Simulation summary

| Formula | Symmetry | Functional | Result |
|---|---|---|---|
| Lu2MgGe2 | P4/mbm | HSE06 with spin–orbit coupling | σ/τ (undoped, 300 K) 190 ×10¹⁸ per Ω m s; σ/τ (undoped, 600 K) 190 ×10¹⁸ per Ω m s; σ/τ (undoped, 900 K) 190 ×10¹⁸ per Ω m s |
| Zr2TiNi3PdAs4 | Pm | r²SCAN | bare plasma frequency ωpl 1.12 eV; rms Fermi velocity ⟨v_F²⟩^(1/2) 2.03 ×10⁵ m/s; interconnect figure of merit ρλ 87.0 ×10⁻¹⁶ Ω m²; lowest Drude plasma frequency 0.89 eV; max. plasma freq. 1.27 eV; ρλ product along the best axis 71.8 ×10⁻¹⁶ Ω m² |